First-principles data

Task: estimate the DFT (r2SCAN) result for rhombohedral H2 Ni1 Rh1 (space group R-3m).
Answer: net magnetization 0.0 μ_B/atom

Q: What does hybrid DFT (HSE06) give for substitutional zinc on the antimony site in rhombohedral Fe1 O3 Sb1 (space group R3c) (1 in 6) (remark: doubtful: the moment doesn't fit the electron count, so bands are partly filled on this k-mesh)?
A: The theoretical widest DOS gap near the Fermi level EF is 1.089 eV, the theoretical E_gap (HOMO-LUMO) is 0.000 eV, the total spin moment ms of the cell is 0.500 Bohr magnetons and the largest single-site spin moment (m_max) is 4.125 Bohr magnetons.